{"compound": "Ta3Ru", "space_group": "Immm", "method": "vdW-DF-cx", "unit cell volume [Å³]": 132.4, "number of atoms in the cell": 8}
{"compound": "Rb3CuAg2Sb2", "space_group": "C2/m", "method": "DFT-r2SCAN", "unit cell volume (Z = 2) [Å³]": 528.8}